DFT results

vdW-DF-cx gives barium nitride hydride (space group No. 164) a cell volume V (4 atoms) of 89.74 Å³. PBEsol gives GeSi2N4 (space group No. 11) a cell volume V (Z = 2) of 156.8 Å³. GFN1-xTB (tight binding) gives SiGe (space group R-3m) a cell volume V (hexagonal axes) of 276.4 Å³ and a number of formula units Z of 6. PBEsol gives TiCrC2 (space group No. 166) a cell volume V (hexagonal axes) of 107.2 Å³, a number of atoms in the cell of 12 and a volume per atom of 8.931 Å³. r2SCAN gives Ti6Se5O (space group No. 189) a cell volume V of 191.1 Å³, a number of atoms in the cell of 12 and a volume per atom of 15.92 Å³. PET-MAD-S 1.6 (machine-learned potential) predicts that cadmium germanium arsenide (space group No. 39) has a cell volume V of 814.0 Å³, a number of formula units Z of 8 and a volume per atom of 25.44 Å³. r2SCAN predicts that Sr3Ir7Zn2 (space group R-3m) has a cell volume V (hexagonal axes, 36 atoms) of 654.5 Å³ and a volume per atom of 18.18 Å³. MACE-MPA-0 (machine-learned potential) predicts that DyInSe2 (space group R-3m) has a cell volume V (hexagonal axes, Z = 3) of 351.7 Å³. SevenNet-l3i5 (machine-learned potential) gives Zn3In2O6 (space group No. 160) a cell volume V (hexagonal axes) of 439.0 Å³ and a number of atoms in the cell of 33. PBEsol gives GaAlPSb (space group Pmc21) a cell volume V of 194.3 Å³, a number of atoms in the cell of 8 and a volume per atom of 24.29 Å³. PBEsol predicts that Ga6AlN3As4 (space group No. 160) has a cell volume V (hexagonal axes, 42 atoms) of 737.0 Å³ and a volume per atom of 17.55 Å³. PET-MAD-S 1.6 (machine-learned potential) predicts that TiVRh (space group No. 13) has a cell volume V (Z = 8) of 345.6 Å³.